Crystal; Space group; Case; Method; Remark; Result
Li6GeI8; Fm-3m; -; r2SCAN+rVV10; -; E(VB) − E(VB−1) 0.66 eV
CaZn₁₁; I4₁/amd; Cd atom occupying a Zn lattice site (site 1 of 3), substitution level 1/22; HSE; -; density of states within about 0.4 eV of the Fermi energy 0.176 states/eV per atom
Sr₂Ag₄Zn₃Ga; P4̄m2; -; r²SCAN; -; "occupation n_4d per Ag atom 9.9; occupied Ag 4d band center relative to the Fermi level -5.18 eV; occupation n_3d per Zn atom 10; occupied Zn 3d band center relative to the Fermi level -7.51 eV; occupation n_4s per Ga atom 1.6; occupied Ga 4s band center relative to the Fermi level -6.12 eV"
Rh₅Ni; P4/mmm; -; PBEsol+DMFT; -; "largest paramagnetic-state d-shell local moment at long times 0.223 μB; maximum instantaneous local moment of a d shell 1.323 μB; QP mass enhancement 1.347"
BaAg₂GeTeS₃; P1; -; r2SCAN and r2SCAN+rVV10; -; ω_LO,max 404 1/cm
AuCu₄; Immm; neutral Cu vacancy defect (next to 4 Au and 8 Cu), 35 atoms per supercell; HISS; -; density of states within about 0.4 eV of the Fermi energy 0.215 states/eV per atom
CsLaTe2; R3m; (11-20) surface, 11.7 Å film; HISS; -; E_vac − E_CBM 2.33 eV
SbP₂; C2/m; -; r2SCAN+rVV10; -; "L* value 66; color coordinate a* 3; b* (CIELAB color) -1; CIELAB chroma 4"
CdSiF₆; R3̄; -; GGA-PBEsol; -; calculated minimum direct band gap 5.232 eV
ZrV₄W; F4̄3m; -; r²SCAN; -; "stiffness coefficient c11 223 GPa; stiffness coefficient c12 176 GPa; stiffness coefficient c44 31.3 GPa"
SbAsS2F2; Pmn21; -; SevenNet-l3i5+D3(BJ) (machine-learned potential); doubtful: it relaxed to a cell whose proportions differ from the given one's by over 8%; lowest optical phonon frequency at Γ (imaginary shown as negative) -47.09 1/cm
LaScNi₂Si₂; P3̄m1; -; r²SCAN; -; V/N 17.6 Å³/atom